First-principles data

formula, space group, functional, result
PaHSBr, #160, r2SCAN+rVV10, energy above hull 25 meV/atom; cohesive energy 4.86 eV/atom; states at Fermi level 0.43 per eV per atom; unenhanced Sommerfeld coefficient 4.04 mJ/(mol K²); density 6.58 g/cm³; formation energy with spin-orbit coupling -1.423 eV/atom
strontium platinum germanide (SrPt3Ge2), #191, r2SCAN, energy above hull 72 meV/atom; cohesive energy 5.14 eV/atom; states at Fermi level 0.69 per eV per atom; unenhanced Sommerfeld coefficient 9.72 mJ/(mol K²); density 12.11 g/cm³; formation energy with spin-orbit coupling -0.682 eV/atom
Zr-Pt-Cu compound Zr4PtCu, #123, r2SCAN, energy above hull 40 meV/atom; cohesive energy 5.83 eV/atom; states at Fermi level 0.60 per eV per atom; unenhanced Sommerfeld coefficient 8.52 mJ/(mol K²); density 8.74 g/cm³; formation energy with spin-orbit coupling -0.432 eV/atom
Ag-Al compound Ag7Al3, #25, r2SCAN, energy above hull 53 meV/atom; cohesive energy 3.09 eV/atom; states at Fermi level 0.30 per eV per atom; unenhanced Sommerfeld coefficient 7.1 mJ/(mol K²); density 8.27 g/cm³